HSE06+BSE predicts that NaSrInF6 (space group P312) has a binding energy E$_b$ of the lowest-energy direct exciton of 2.350 eV, an excitation energy of the lowest-lying bright excitonic state of 5.545 eV and an index of refraction n at a wavelength of 589 nm accounting for electron-hole attraction of 1.502.

DFT-r2SCAN gives cubic CoRuAl$_2$ (space group Fm$\bar{3}$m) a volume of 12.4 Å3/atom.